DFT results

At the rev-vdW-DF2 level, Br1 I1 Pb1 (No. 160) shows a unit cell volume (hexagonal axes, 9 atoms) of 352.1 Å³.
At the r2SCAN level, Cs1 Se3 (No. 2) shows a unit cell volume of 583.3 Å³, a number of formula units Z of 4 and a volume per atom of 36.46 Å³.
At the r2SCAN level, B6 O10 Sr1 (No. 4) shows a unit cell volume (Z = 2) of 275.4 Å³.
According to HSE06, As9 F6 K1 O12 (No. 47) has a unit cell volume of 569.8 Å³, a number of formula units Z of 1 and a volume per atom of 20.35 Å³.
At the vdW-DF-cx level, LuPt5 (P6/mmm) shows a unit cell volume (Z = 1) of 106.2 Å³.
At the r2SCAN level, Rh4 Sb1 Sn1 (No. 63) shows a unit cell volume (Z = 4) of 382.1 Å³.
At the PET-MAD-S 1.6 (machine-learned potential) level, Ga1 In2 N3 (No. 63) shows a unit cell volume (Z = 4) of 323.4 Å³ and a volume per atom of 13.48 Å³.
According to PBEsol, Ag2AlFeS4 (I-4) has a unit cell volume of 326.4 Å³ and a number of atoms in the cell of 16.
According to PBEsol, Cs1 F6 Os1 (No. 166) has a unit cell volume (hexagonal axes, 24 atoms) of 451.8 Å³ and a volume per atom of 18.82 Å³.
According to r2SCAN, LaYAl (I4mm) has a unit cell volume (6 atoms) of 176.0 Å³.
According to SCAN+rVV10, Ti3STe5 (P3m1) has a unit cell volume of 233.6 Å³ and a number of formula units Z of 1.
According to r2SCAN, Ir2 La1 O2 P2 Y1 (No. 99) has a unit cell volume (8 atoms) of 131.8 Å³ and a volume per atom of 16.47 Å³.